Computed values

Formula	Space group	lab value	Functional	Result
boron carbide	Cm	B4C (R-3m): bulk modulus = 234.9 GPa (ceramic, 298 K, ultrasonic)	r²SCAN	wavenumber shift per unit pressure of the highest-lying mode 4.2 cm-1/GPa; Grueneisen coefficient of the highest-lying vibrational mode 0.64; minimum phonon Gruneisen parameter with a low-frequency cutoff of 50 cm-1 -0.74; B 245 GPa
Ag2CuSbSe4	I-42m	-	r2SCAN+rVV10	wavenumber shift per unit pressure of the highest-lying mode 4.5 cm-1/GPa; Grueneisen coefficient of the highest-lying vibrational mode 1.18; minimum phonon Gruneisen parameter with a low-frequency cutoff of 50 cm-1 -0.9; B 57 GPa
bismuth oxysulfide	Pnnm	-	r²SCAN	wavenumber shift per unit pressure of the highest-lying mode 1.7 cm-1/GPa; Grueneisen coefficient of the highest-lying vibrational mode 0.16; B 54 GPa
ordered TiGe0.5Si1.5	C2221	-	r²SCAN	wavenumber shift per unit pressure of the highest-lying mode 4.7 cm-1/GPa; Grueneisen coefficient of the highest-lying vibrational mode 1.56; minimum phonon Gruneisen parameter with a low-frequency cutoff of 50 cm-1 0.3; B 139 GPa
CsMo3Se3	P63/m	-	r2SCAN+rVV10	wavenumber shift per unit pressure of the highest-lying mode 2.2 cm-1/GPa; Grueneisen coefficient of the highest-lying vibrational mode 0.22; minimum phonon Gruneisen parameter with a low-frequency cutoff of 50 cm-1 0.12; B 29 GPa
YSc5N6	C2/m	-	r²SCAN	wavenumber shift per unit pressure of the highest-lying mode 3.6 cm-1/GPa; Grueneisen coefficient of the highest-lying vibrational mode 1.12; minimum phonon Gruneisen parameter with a low-frequency cutoff of 50 cm-1 0.97; B 202 GPa
Ba3IrO7	P4/mbm	-	r²SCAN	wavenumber shift per unit pressure of the highest-lying mode 4.4 cm-1/GPa; Grueneisen coefficient of the highest-lying vibrational mode 0.49; minimum phonon Gruneisen parameter with a low-frequency cutoff of 50 cm-1 -0.02; B 82 GPa
silver fluoroborate	Pnma	-	r²SCAN	wavenumber shift per unit pressure of the highest-lying mode 3.8 cm-1/GPa; Grueneisen coefficient of the highest-lying vibrational mode 0.14; minimum phonon Gruneisen parameter with a low-frequency cutoff of 50 cm-1 0.09; B 42 GPa
divanadium phosphide	Pnma	-	r²SCAN	wavenumber shift per unit pressure of the highest-lying mode 3.6 cm-1/GPa; Grueneisen coefficient of the highest-lying vibrational mode 1.53; minimum phonon Gruneisen parameter with a low-frequency cutoff of 50 cm-1 1.42; B 218 GPa
PdCrO2 delafossite	-	-	r2SCAN+U	wavenumber shift per unit pressure of the highest-lying mode 4.7 cm-1/GPa; Grueneisen coefficient of the highest-lying vibrational mode 1.20; minimum phonon Gruneisen parameter with a low-frequency cutoff of 50 cm-1 0.3; B 177 GPa
CaCu3O4	Pm-3n	-	r²SCAN	wavenumber shift per unit pressure of the highest-lying mode 4.5 cm-1/GPa; Grueneisen coefficient of the highest-lying vibrational mode 1.38; minimum phonon Gruneisen parameter with a low-frequency cutoff of 50 cm-1 0.12; B 168 GPa